First-principles data

According to r²SCAN + SOC, electrons in NaCl-type KI has a thermoelectric power at 300 K and a carrier density of 1e+18 cm⁻³ of -354 μV K⁻¹, a thermoelectric power at 300 K and a carrier density of 1e+19 cm⁻³ of -169 μV K⁻¹ and a thermoelectric power at 300 K and a carrier density of 1e+20 cm⁻³ of -48 μV K⁻¹. According to HSE06 + SOC, electrons in LaGaO3 [I4/mcm] has a thermoelectric power at 300 K and a carrier density of 1e+18 cm⁻³ of -415 μV K⁻¹, a thermoelectric power at 300 K and a carrier density of 1e+19 cm⁻³ of -226 μV K⁻¹ and a thermoelectric power at 300 K and a carrier density of 1e+20 cm⁻³ of -78 μV K⁻¹. According to HSE06 + SOC, holes in trigonal KNaTeO3·3H2O [P31c] has a thermoelectric power at 300 K and a carrier density of 1e+18 cm⁻³ of 749 μV K⁻¹, a thermoelectric power at 300 K and a carrier density of 1e+19 cm⁻³ of 551 μV K⁻¹, a thermoelectric power at 300 K and a carrier density of 1e+20 cm⁻³ of 352 μV K⁻¹ and a thermoelectric power at 300 K and a carrier density of 1e+21 cm⁻³ of 148 μV K⁻¹. At the r²SCAN + SOC level, electrons in triclinic NbBi3O7 [P-1] shows a thermoelectric power at 300 K and a carrier density of 1e+18 cm⁻³ of -670 μV K⁻¹, a thermoelectric power at 300 K and a carrier density of 1e+19 cm⁻³ of -472 μV K⁻¹, a thermoelectric power at 300 K and a carrier density of 1e+20 cm⁻³ of -278 μV K⁻¹ and a thermoelectric power at 300 K and a carrier density of 1e+21 cm⁻³ of -97 μV K⁻¹. At the r²SCAN + SOC level, electrons in KSb2 [C2/m] (remark: The undoped crystal's own electrons and holes change the coefficient by 10 μV/K or more up to 10¹⁸ per cm³ at 600 K and up to 10¹⁹ at 900 K, and the second set's often at heavier doping and lower temperature too. Those values hang on the gap, and on giving electrons and holes the same relaxation time. r2SCAN usually makes a gap too narrow. HSE06 gives these bands a gap of 0.64 eV) shows a thermoelectric power at 300 K and a carrier density of 1e+18 cm⁻³ of -340 μV K⁻¹, a thermoelectric power at 300 K and a carrier density of 1e+19 cm⁻³ of -159 μV K⁻¹, a thermoelectric power at 300 K and a carrier density of 1e+20 cm⁻³ of -68 μV K⁻¹ and a thermoelectric power at 300 K and a carrier density of 1e+21 cm⁻³ of -29 μV K⁻¹. At the r²SCAN + SOC level, electrons in tetragonal VInO4 [I4_1/amd] shows a thermoelectric power at 300 K and a carrier density of 1e+18 cm⁻³ of -675 μV K⁻¹, a thermoelectric power at 300 K and a carrier density of 1e+19 cm⁻³ of -477 μV K⁻¹, a thermoelectric power at 300 K and a carrier density of 1e+20 cm⁻³ of -280 μV K⁻¹ and a thermoelectric power at 300 K and a carrier density of 1e+21 cm⁻³ of -102 μV K⁻¹. At the HSE06 + SOC level, holes in monoclinic InBi2S4F [C2/m] shows a thermoelectric power at 300 K and a carrier density of 1e+18 cm⁻³ of 648 μV K⁻¹, a thermoelectric power at 300 K and a carrier density of 1e+19 cm⁻³ of 451 μV K⁻¹, a thermoelectric power at 300 K and a carrier density of 1e+20 cm⁻³ of 260 μV K⁻¹ and a thermoelectric power at 300 K and a carrier density of 1e+21 cm⁻³ of 95 μV K⁻¹. According to r²SCAN + SOC, holes in monoclinic Na2P2S6 [P2_1/m] has a thermoelectric power at 300 K and a carrier density of 1e+18 cm⁻³ of 710 μV K⁻¹, a thermoelectric power at 300 K and a carrier density of 1e+19 cm⁻³ of 512 μV K⁻¹, a thermoelectric power at 300 K and a carrier density of 1e+20 cm⁻³ of 315 μV K⁻¹ and a thermoelectric power at 300 K and a carrier density of 1e+21 cm⁻³ of 127 μV K⁻¹. According to HSE06 + SOC, holes in BaTi2O5 [C2] has a thermoelectric power at 300 K and a carrier density of 1e+18 cm⁻³ of 660 μV K⁻¹, a thermoelectric power at 300 K and a carrier density of 1e+19 cm⁻³ of 461 μV K⁻¹, a thermoelectric power at 300 K and a carrier density of 1e+20 cm⁻³ of 263 μV K⁻¹ and a thermoelectric power at 300 K and a carrier density of 1e+21 cm⁻³ of 71 μV K⁻¹. According to r²SCAN + SOC, electrons in monoclinic Ba5Ta2O11 [C2/c] has a thermoelectric power at 300 K and a carrier density of 1e+18 cm⁻³ of -595 μV K⁻¹, a thermoelectric power at 300 K and a carrier density of 1e+19 cm⁻³ of -397 μV K⁻¹, a thermoelectric power at 300 K and a carrier density of 1e+20 cm⁻³ of -203 μV K⁻¹ and a thermoelectric power at 300 K and a carrier density of 1e+21 cm⁻³ of -55 μV K⁻¹. According to r²SCAN + SOC, electrons in CuInZrSe3 [Cmcm] (remark: The undoped crystal's own electrons and holes change the coefficient by 10 μV/K or more up to 10¹⁹ per cm³ at 600 K and up to 10²⁰ at 900 K, and the second set's often at heavier doping and lower temperature too. Those values hang on the gap, and on giving electrons and holes the same relaxation time. r2SCAN usually makes a gap too narrow. HSE06 gives these bands a gap of 0.78 eV) has a thermoelectric power at 300 K and a carrier density of 1e+18 cm⁻³ of -560 μV K⁻¹, a thermoelectric power at 300 K and a carrier density of 1e+19 cm⁻³ of -367 μV K⁻¹, a thermoelectric power at 300 K and a carrier density of 1e+20 cm⁻³ of -197 μV K⁻¹ and a thermoelectric power at 300 K and a carrier density of 1e+21 cm⁻³ of -40 μV K⁻¹. According to HSE06 + SOC, holes in hexagonal CsCaCO3F [P-62m] (remark: The holes are so heavy that they may hop rather than move in bands, which the calculation assumes) has a thermoelectric power at 300 K and a carrier density of 1e+18 cm⁻³ of 688 μV K⁻¹, a thermoelectric power at 300 K and a carrier density of 1e+19 cm⁻³ of 489 μV K⁻¹, a thermoelectric power at 300 K and a carrier density of 1e+20 cm⁻³ of 292 μV K⁻¹ and a thermoelectric power at 300 K and a carrier density of 1e+21 cm⁻³ of 100 μV K⁻¹. At the r²SCAN + SOC level, holes in monoclinic Hf2NiS4 [Cm] (remark: The undoped crystal's own electrons and holes change the coefficient by 10 μV/K or more up to 10¹⁸ per cm³ at 300 K, up to 10¹⁹ at 600 K and up to 10²⁰ at 900 K, and the second set's often at heavier doping and lower temperature too. Those values, of which some even have their sign reversed, hang on the gap, and on giving electrons and holes the same relaxation time. r2SCAN usually makes a gap too narrow. HSE06 gives these bands a gap of 0.88 eV) shows a thermoelectric power at 300 K and a carrier density of 1e+18 cm⁻³ of 402 μV K⁻¹, a thermoelectric power at 300 K and a carrier density of 1e+19 cm⁻³ of 233 μV K⁻¹, a thermoelectric power at 300 K and a carrier density of 1e+20 cm⁻³ of 88 μV K⁻¹ and a thermoelectric power at 300 K and a carrier density of 1e+21 cm⁻³ of 49 μV K⁻¹. At the r²SCAN + SOC level, holes in hexagonal ZnTe [P6_422] (remark: The undoped crystal's own electrons and holes change the coefficient by 10 μV/K or more up to 10¹⁸ per cm³ at 900 K, and the second set's often at heavier doping and lower temperature too. Those values hang on the gap, and on giving electrons and holes the same relaxation time. r2SCAN usually makes a gap too narrow. HSE06 gives these bands a gap of 1.28 eV) shows a thermoelectric power at 300 K and a carrier density of 1e+18 cm⁻³ of 444 μV K⁻¹, a thermoelectric power at 300 K and a carrier density of 1e+19 cm⁻³ of 247 μV K⁻¹ and a thermoelectric power at 300 K and a carrier density of 1e+20 cm⁻³ of 81 μV K⁻¹. According to HSE06 + SOC, electrons in orthorhombic Nb2SrO4 [Pbcm] has a thermoelectric power at 300 K and a carrier density of 1e+18 cm⁻³ of -625 μV K⁻¹, a thermoelectric power at 300 K and a carrier density of 1e+19 cm⁻³ of -427 μV K⁻¹, a thermoelectric power at 300 K and a carrier density of 1e+20 cm⁻³ of -234 μV K⁻¹ and a thermoelectric power at 300 K and a carrier density of 1e+21 cm⁻³ of -62 μV K⁻¹. According to HSE06 + SOC, holes in LiAlSe2 [Pna21] has a thermoelectric power at 300 K and a carrier density of 1e+18 cm⁻³ of 501 μV K⁻¹, a thermoelectric power at 300 K and a carrier density of 1e+19 cm⁻³ of 309 μV K⁻¹, a thermoelectric power at 300 K and a carrier density of 1e+20 cm⁻³ of 154 μV K⁻¹ and a thermoelectric power at 300 K and a carrier density of 1e+21 cm⁻³ of 54 μV K⁻¹. At the r²SCAN + SOC level, holes in monoclinic SnZnSbP [Cc] (remark: The undoped crystal's own electrons and holes change the coefficient by 10 μV/K or more up to 10¹⁸ per cm³ at 600 K and up to 10¹⁹ at 900 K, and the second set's often at heavier doping and lower temperature too. Those values hang on the gap, and on giving electrons and holes the same relaxation time. r2SCAN usually makes a gap too narrow. HSE06 gives these bands a gap of 0.91 eV) shows a thermoelectric power at 300 K and a carrier density of 1e+18 cm⁻³ of 345 μV K⁻¹, a thermoelectric power at 300 K and a carrier density of 1e+19 cm⁻³ of 174 μV K⁻¹, a thermoelectric power at 300 K and a carrier density of 1e+20 cm⁻³ of 74 μV K⁻¹ and a thermoelectric power at 300 K and a carrier density of 1e+21 cm⁻³ of 33 μV K⁻¹. According to HSE06 + SOC, electrons in Ca3LaRhO6 [R-3c] has a thermoelectric power at 300 K and a carrier density of 1e+18 cm⁻³ of -778 μV K⁻¹, a thermoelectric power at 300 K and a carrier density of 1e+19 cm⁻³ of -580 μV K⁻¹, a thermoelectric power at 300 K and a carrier density of 1e+20 cm⁻³ of -382 μV K⁻¹ and a thermoelectric power at 300 K and a carrier density of 1e+21 cm⁻³ of -185 μV K⁻¹. According to HSE06 + SOC, holes in orthorhombic LiSi2N3 [Cmc2_1] has a thermoelectric power at 300 K and a carrier density of 1e+18 cm⁻³ of 690 μV K⁻¹, a thermoelectric power at 300 K and a carrier density of 1e+19 cm⁻³ of 492 μV K⁻¹, a thermoelectric power at 300 K and a carrier density of 1e+20 cm⁻³ of 294 μV K⁻¹ and a thermoelectric power at 300 K and a carrier density of 1e+21 cm⁻³ of 109 μV K⁻¹. At the HSE06 + SOC level, holes in rhombohedral Al2SnO7B2 [R32] (remark: The holes are so heavy that they may hop rather than move in bands, which the calculation assumes) shows a thermoelectric power at 300 K and a carrier density of 1e+18 cm⁻³ of 801 μV K⁻¹, a thermoelectric power at 300 K and a carrier density of 1e+19 cm⁻³ of 602 μV K⁻¹, a thermoelectric power at 300 K and a carrier density of 1e+20 cm⁻³ of 404 μV K⁻¹ and a thermoelectric power at 300 K and a carrier density of 1e+21 cm⁻³ of 203 μV K⁻¹. According to r²SCAN + SOC, holes in tetragonal SnHg2SiP4 [I-4] (remark: The undoped crystal's own electrons and holes change the coefficient by 10 μV/K or more up to 10¹⁸ per cm³ at 900 K, and the second set's often at heavier doping and lower temperature too. Those values hang on the gap, and on giving electrons and holes the same relaxation time. r2SCAN usually makes a gap too narrow. HSE06 gives these bands a gap of 1.17 eV) has a thermoelectric power at 300 K and a carrier density of 1e+18 cm⁻³ of 526 μV K⁻¹, a thermoelectric power at 300 K and a carrier density of 1e+19 cm⁻³ of 334 μV K⁻¹, a thermoelectric power at 300 K and a carrier density of 1e+20 cm⁻³ of 167 μV K⁻¹ and a thermoelectric power at 300 K and a carrier density of 1e+21 cm⁻³ of 58 μV K⁻¹. At the r²SCAN + SOC level, holes in LaWN3 [R3c] (remark: The undoped crystal's own electrons and holes change the coefficient by 10 μV/K or more up to 10¹⁸ per cm³ at 900 K, and the second set's often at heavier doping and lower temperature too. Those values hang on the gap, and on giving electrons and holes the same relaxation time. r2SCAN usually makes a gap too narrow. HSE06 gives these bands a gap of 1.91 eV) shows a thermoelectric power at 300 K and a carrier density of 1e+18 cm⁻³ of 644 μV K⁻¹, a thermoelectric power at 300 K and a carrier density of 1e+19 cm⁻³ of 446 μV K⁻¹, a thermoelectric power at 300 K and a carrier density of 1e+20 cm⁻³ of 252 μV K⁻¹ and a thermoelectric power at 300 K and a carrier density of 1e+21 cm⁻³ of 92 μV K⁻¹. According to r²SCAN + SOC, electrons in triclinic BaSi7P10 [P1] (remark: The undoped crystal's own electrons and holes change the coefficient by 10 μV/K or more up to 10¹⁸ per cm³ at 900 K, and the second set's often at heavier doping and lower temperature too. Those values hang on the gap, and on giving electrons and holes the same relaxation time. r2SCAN usually makes a gap too narrow. HSE06 gives these bands a gap of 1.38 eV) has a thermoelectric power at 300 K and a carrier density of 1e+18 cm⁻³ of -420 μV K⁻¹, a thermoelectric power at 300 K and a carrier density of 1e+19 cm⁻³ of -234 μV K⁻¹, a thermoelectric power at 300 K and a carrier density of 1e+20 cm⁻³ of -113 μV K⁻¹ and a thermoelectric power at 300 K and a carrier density of 1e+21 cm⁻³ of -38 μV K⁻¹. According to r²SCAN + SOC, electrons in orthorhombic SnSrOTe [Pnma] has a thermoelectric power at 300 K and a carrier density of 1e+18 cm⁻³ of -565 μV K⁻¹, a thermoelectric power at 300 K and a carrier density of 1e+19 cm⁻³ of -368 μV K⁻¹, a thermoelectric power at 300 K and a carrier density of 1e+20 cm⁻³ of -182 μV K⁻¹ and a thermoelectric power at 300 K and a carrier density of 1e+21 cm⁻³ of -62 μV K⁻¹. According to r²SCAN + SOC, electrons in triclinic Rb4H4Te2O10·10H2O [P-1] has a thermoelectric power at 300 K and a carrier density of 1e+18 cm⁻³ of -468 μV K⁻¹, a thermoelectric power at 300 K and a carrier density of 1e+19 cm⁻³ of -273 μV K⁻¹, a thermoelectric power at 300 K and a carrier density of 1e+20 cm⁻³ of -108 μV K⁻¹ and a thermoelectric power at 300 K and a carrier density of 1e+21 cm⁻³ of -23 μV K⁻¹. According to r²SCAN + SOC, holes in monoclinic GaIn7O12 [C2/c] (remark: The holes are so heavy that they may hop rather than move in bands, which the calculation assumes) has a thermoelectric power at 300 K and a carrier density of 1e+18 cm⁻³ of 776 μV K⁻¹, a thermoelectric power at 300 K and a carrier density of 1e+19 cm⁻³ of 578 μV K⁻¹, a thermoelectric power at 300 K and a carrier density of 1e+20 cm⁻³ of 380 μV K⁻¹ and a thermoelectric power at 300 K and a carrier density of 1e+21 cm⁻³ of 190 μV K⁻¹. According to r²SCAN + SOC, holes in orthorhombic Cs2TeOF4 [Cmcm] (remark: The holes are so heavy that they may hop rather than move in bands, which the calculation assumes) has a thermoelectric power at 300 K and a carrier density of 1e+18 cm⁻³ of 844 μV K⁻¹, a thermoelectric power at 300 K and a carrier density of 1e+19 cm⁻³ of 646 μV K⁻¹, a thermoelectric power at 300 K and a carrier density of 1e+20 cm⁻³ of 448 μV K⁻¹ and a thermoelectric power at 300 K and a carrier density of 1e+21 cm⁻³ of 252 μV K⁻¹. According to r²SCAN + SOC, holes in monoclinic BiAsSe3 [P2_1/m] (remark: The undoped crystal's own electrons and holes change the coefficient by 10 μV/K or more up to 10¹⁸ per cm³ at 300 K, up to 10¹⁹ at 600 K and up to 10²⁰ at 900 K, and the second set's often at heavier doping and lower temperature too. Those values hang on the gap, and on giving electrons and holes the same relaxation time. r2SCAN usually makes a gap too narrow. HSE06 gives these bands a gap of 0.30 eV) has a thermoelectric power at 300 K and a carrier density of 1e+18 cm⁻³ of 290 μV K⁻¹, a thermoelectric power at 300 K and a carrier density of 1e+19 cm⁻³ of 222 μV K⁻¹ and a thermoelectric power at 300 K and a carrier density of 1e+20 cm⁻³ of 78 μV K⁻¹. At the r²SCAN + SOC level, holes in magnetoplumbite-type Al12CaO19 shows a thermoelectric power at 300 K and a carrier density of 1e+18 cm⁻³ of 569 μV K⁻¹, a thermoelectric power at 300 K and a carrier density of 1e+19 cm⁻³ of 371 μV K⁻¹, a thermoelectric power at 300 K and a carrier density of 1e+20 cm⁻³ of 173 μV K⁻¹ and a thermoelectric power at 300 K and a carrier density of 1e+21 cm⁻³ of 15 μV K⁻¹. At the HSE06 + SOC level, holes in anti-CdCl2-type Cs2O shows a thermoelectric power at 300 K and a carrier density of 1e+18 cm⁻³ of 704 μV K⁻¹, a thermoelectric power at 300 K and a carrier density of 1e+19 cm⁻³ of 506 μV K⁻¹, a thermoelectric power at 300 K and a carrier density of 1e+20 cm⁻³ of 312 μV K⁻¹ and a thermoelectric power at 300 K and a carrier density of 1e+21 cm⁻³ of 144 μV K⁻¹. According to r²SCAN + SOC, holes in triclinic Na2SnGe2O8H2 [P-1] (remark: The holes are so heavy that they may hop rather than move in bands, which the calculation assumes) has a thermoelectric power at 300 K and a carrier density of 1e+18 cm⁻³ of 750 μV K⁻¹, a thermoelectric power at 300 K and a carrier density of 1e+19 cm⁻³ of 552 μV K⁻¹, a thermoelectric power at 300 K and a carrier density of 1e+20 cm⁻³ of 353 μV K⁻¹ and a thermoelectric power at 300 K and a carrier density of 1e+21 cm⁻³ of 146 μV K⁻¹. At the r²SCAN + SOC level, holes in tetragonal Ga2SiTe [I-42d] (remark: The undoped crystal's own electrons and holes change the coefficient by 10 μV/K or more up to 10¹⁸ per cm³ at 900 K, and the second set's often at heavier doping and lower temperature too. Those values hang on the gap, and on giving electrons and holes the same relaxation time. r2SCAN usually makes a gap too narrow. HSE06 gives these bands a gap of 1.28 eV) shows a thermoelectric power at 300 K and a carrier density of 1e+18 cm⁻³ of 384 μV K⁻¹, a thermoelectric power at 300 K and a carrier density of 1e+19 cm⁻³ of 216 μV K⁻¹, a thermoelectric power at 300 K and a carrier density of 1e+20 cm⁻³ of 94 μV K⁻¹ and a thermoelectric power at 300 K and a carrier density of 1e+21 cm⁻³ of 36 μV K⁻¹.